Simulation summary

Q: What does r2SCAN meta-GGA give for orthorhombic ZrVNi [No. 74]?
A: The volume of the unit cell (12 atoms) is 183.4 Å³.

Task: estimate the DFT-LDA result for cubic Ba<sub>2</sub>CaRuO<sub>6</sub> [No. 225] (remark: not the ground state; doubtful).
Answer: volume of the unit cell 552.4 Å³ and number of formula units Z 4

Q: What does revPBE give for perovskite NGO?
A: The volume of the unit cell (Z = 4) is 244.6 Å³.

Task: estimate the r2SCAN meta-GGA result for monoclinic Ba<sub>4</sub>YLu<sub>3</sub>O<sub>10</sub> [No. 5].
Answer: volume of the unit cell 648.6 Å³ and number of formula units Z 2

Q: What does r2SCAN+rVV10 give for rock-salt copper(I) hydride?
A: The volume of the unit cell (8 atoms) is 56.40 Å³.

Task: estimate the r2SCAN+rVV10 result for monoclinic CrNbTe<sub>5</sub> [No. 11].
Answer: volume of the unit cell 385.7 Å³, number of atoms in the cell 14 and volume per atom 27.55 Å³

Q: What does HSE06 hybrid DFT give for Ti3HfCN3 [P4/mmm]?
A: The volume of the unit cell (8 atoms) is 81.14 Å³ and the volume per atom is 10.14 Å³.

Q: What does AM05 give for tetragonal BaMgSF<sub>2</sub> [No. 99]?
A: The volume of the unit cell is 93.24 Å³ and the number of atoms in the cell is 5.

Task: estimate the HISS result for Sc4RuCo [I422].
Answer: volume of the unit cell (12 atoms) 230.6 Å³ and volume per atom 19.22 Å³

Task: estimate the HISS+SOC result for tetragonal Au<sub>3</sub>AgCu<sub>2</sub> [No. 123] (remark: doubtful: it relaxed to a cell whose proportions differ from the given one's by over 8%).
Answer: volume of the unit cell (6 atoms) 93.20 Å³

Task: estimate the HSE06 hybrid DFT result for tetragonal CdZn<sub>3</sub>S<sub>4</sub> [No. 121].
Answer: volume of the unit cell 339.5 Å³ and number of atoms in the cell 16

Q: What does MACE-MPA-0 (machine-learned potential) give for TlGaSeTe [Ima2]?
A: The volume of the unit cell (Z = 4) is 488.5 Å³ and the volume per atom is 30.53 Å³.

Q: What does DFT (PBEsol) give for L12 CoNi<sub>3</sub>?
A: The volume of the unit cell is 41.51 Å³ and the number of atoms in the cell is 4.

Q: What does DFT (PBEsol) give for tetragonal PtZnGe<sub>4</sub>N<sub>4</sub> [No. 132]?
A: The volume of the unit cell (20 atoms) is 623.7 Å³.

Q: What does rev-vdW-DF2 give for CsRbMg2Cl6 [Fm-3m]?
A: The volume of the unit cell (40 atoms) is 1044 Å³.

Task: estimate the r2SCAN meta-GGA result for cubic ZrMoZn<sub>4</sub> [No. 216].
Answer: volume of the unit cell (Z = 4) 358.4 Å³